rutile SnO2 (#136), pair made of a Zn-for-Sn substitution and an Al-for-Sn substitution (Zn_Sn–Al_Sn) by DFT-r2SCAN (remark: the host may rearrange around Al_Sn–Zn_Sn(-1)) → association energy (Al_Sn⁻¹ + Zn_Sn⁰ → (Al_Sn–Zn_Sn)⁻¹, > 0 is attractive) 0.36 eV
wurtzite AlN (#186), pair made of an Y-for-Al substitution and a Ca-for-Al substitution (Y_Al–Ca_Al) by DFT-HSE06 → association energy (Ca_Al⁺¹ + Y_Al⁰ → (Ca_Al–Y_Al)⁺¹, > 0 is attractive) 0.03 eV, association energy (Ca_Al⁰ + Y_Al⁰ → (Ca_Al–Y_Al)⁰, > 0 is attractive) -0.05 eV, association energy (Ca_Al⁻¹ + Y_Al⁰ → (Ca_Al–Y_Al)⁻¹, > 0 is attractive) -0.10 eV